First-principles data

Formula & Symmetry & Case & Functional & Remark & Defect formation energy of the 0 charge state for EF at the valence band edge [eV] \\
\hline
Ta₆O₁₃(TeO₃)₂ & P6₃/m & Ta on the Te site, optimal growth conditions for forming the defect & r2SCAN+rVV10 with HSE06 band edges & further charges may be stable & 2.70 \\